Simulation summary

sodium scandium pyrophosphate (space group P2_1/c, monoclinic) | r2SCAN meta-GGA | elastic constant C46: -10.9 GPa
Sc2CrAuC (space group Cmmm, orthorhombic), moments aligned ↑↑↓ | r2SCAN meta-GGA | computed electronic band gap: 0.00 eV
La5SnTe4 (space group I4/m, tetragonal) | r²SCAN+rVV10 | cell volume per atom: 34.2 Å³/atom
(OF2)(PF5) (space group P1, triclinic) | BSE on r²SCAN | oxygen K-edge XANES linear dichroic signal: 23.96 Mb | E_CBM − E_peak for the first O K-edge XANES peak (BSE): 9.3 eV
amorphous ZrO2, Se on Zr's site | HSE06 hybrid DFT (remark: this method missed its lab check; a learned potential made the glass; often inside a band) | standard deviation over sites of the vertical charge transition level above the VBM, charge 0 to +1: 0.11 eV
Sr2CaP2 (space group Cmc2_1, orthorhombic), evaluated at temperature T = 600 K | r²SCAN+rVV10 | ω at 50% κ_ph accumulation: 38 cm⁻¹ | ω at 90% κ_ph accumulation: 143 cm⁻¹
C9H14GdN3O10 (space group P-1, triclinic) | r²SCAN+rVV10 | energy above hull (E_hull): 104 meV atom⁻¹ | atomisation energy per atom: 4.94 eV per atom | D_calc: 2.36 g/cm^3
Nb6RuZn (space group I4/mmm, tetragonal) | r2SCAN meta-GGA | real dielectric function ε_1(633 nm): -5.6 | absorptive part ε_2 of the complex permittivity for 633 nm light: 30
K3GeO3(NH2) (space group P-1, triclinic) | r2SCAN meta-GGA | highest LO frequency of the IR-active modes: 3365 cm⁻¹
monoclinic KErW | r2SCAN meta-GGA | mean vibrational wavenumber of the K sublattice: 129 cm⁻¹ | mean vibrational wavenumber of the Er sublattice: 133 cm⁻¹ | mean vibrational wavenumber of the W sublattice: 204 cm⁻¹ | mean vibrational wavenumber of the O sublattice: 469 cm⁻¹
Pm-3m TmAu(100) on Fm-3m HfN(100) | r²SCAN+rVV10 | ideal work of separation: 2.18 J/m2 | minimum interfacial distance: 2.52 Å | contact potential difference Φ(TmAu) − Φ(HfN): 1.30 eV
Sc2AgC (space group R-3m, rhombohedral) | r2SCAN meta-GGA | shear modulus G: 39.2 GPa | tensile modulus: 102 GPa | Poisson ratio: 0.31 | D_calc: 5.06 g/cm^3 | bulk modulus: 86.4 GPa | universal anisotropy index A^U: 1.4